Compound & Symmetry & Functional & Result \\
\hline
PoCl2 & Fm-3m & LDA & unit cell volume 331.0 Å³; number of atoms in the cell 12 \\
sodium lithium sulfide (NaLi$_3$S$_2$) & Fd$\bar{3}$m & MACE-MPA-0 (machine-learned potential) & unit cell volume 1671 Å³; number of formula units Z 16 \\
Ba-Ca-Au compound BaCaAu & P2$_1$/c & r²SCAN & volume of the conventional unit cell 469.3 Å³; number of formula units Z 4 \\
Mo$_2$Ru$_2$CoIrSi$_6$ & Fmm2 & BEEF-vdW & cell volume (48 atoms) 740.5 Å³; volume per atom 15.43 Å³ \\
Cs2TaCl6 & P-3m1 & PET-OMat-S (machine-learned potential) & cell volume (9 atoms) 295.5 Å³ \\
tantalum niobium oxide (TaNbO$_5$) & P2/m & PBEsol & cell volume 171.4 Å³; number of atoms in the cell 14; volume per atom 12.24 Å³ \\
lithium cadmium indium telluride (LiCd$_2$InTe$_4$) & Pmn2$_1$ & HSE06 & volume of the unit cell (16 atoms) 548.8 Å³; volume per atom 34.30 Å³ \\
Hf-Cu-Ga compound Hf$_2$Cu$_2$Ga$_3$ & I4/mmm & r²SCAN & unit-cell volume 218.7 Å³; number of atoms in the cell 14 \\
CSi3 & R3m & PBE & unit cell volume (hexagonal axes) 178.0 Å³; number of formula units Z 3 \\
magnesium gallium selenide (MgGa$_2$Se$_4$) & P$\bar{4}$2m & r²SCAN+rVV10 & unit cell volume (Z = 1) 174.7 Å³ \\
ordered Cs$_{0.5}$K$_{0.5}$GeF$_3$ & Pm & PBE0-1/3+SOC & unit cell volume 216.8 Å³; number of atoms in the cell 10 \\
Y5Ge2Sb2 & Cmce & r²SCAN+rVV10 & unit-cell volume (Z = 4) 946.8 Å³ \\
Ba-Mg-Ag compound BaMgAg$_2$ & R$\bar{3}$m & HSE06 & unit-cell volume (hexagonal axes, Z = 3) 352.7 Å³ \\
Nb-Mo-Cu compound Nb$_3$Mo$_2$Cu$_2$ & R3m & r²SCAN & unit cell volume (hexagonal axes, 21 atoms) 335.1 Å³ \\
silver indium tin antimonide (Ag$_4$InSnSb$_2$) & P$\bar{4}$m2 & PBEsol & unit-cell volume (8 atoms) 168.5 Å³; volume per atom 21.06 Å³ \\
sodium tin sulfide (Na$_4$SnS$_4$) & P$\bar{4}$2$_1$c & r²SCAN & cell volume 426.4 Å³; number of atoms in the cell 18 \\